With r²SCAN, we obtain for Hf3RhN in Cmcm, no. 63 a spin polarization P of the electric current (P < 0 for minority spin) of 0.0 %, a min. plasma freq. over all directions of 2.22 eV, a highest Drude plasma frequency along any direction of 3.80 eV, a resistivity × mean free path (ρλ) of 20.1 10⁻¹⁶ Ω m², a ρ × λ (best axis) of 13.2 10⁻¹⁶ Ω m² and a highest ρλ among the transport axes of 39.4 10⁻¹⁶ Ω m². With r²SCAN, we obtain for Y2PtGe6 in Cm, no. 8 a magnetization M of 0.00 μ_B/atom. With r2SCAN+rVV10, we obtain for MnPdAs in F-43m, no. 216 a crystal density of 7.48 g/cm³, an energy above the lowest-energy combination of other phases of 69 meV/atom, an E_coh of 4.05 eV atom⁻¹ and an electronic DOS g(E_F) of 0.32 per eV per atom. With HSE06, we obtain for lutetium orthoborate (LuBO3) in Pnma, no. 62 a calculated band-gap energy of 6.70 eV.